{"compound": "orthorhombic Ba1 Ca1 Mg1 Te3", "space_group": "Cmcm", "method": "PET-MAD-S 1.6 (machine-learned potential)", "unit cell volume [Å³]": 832.6, "number of atoms in the cell": 24}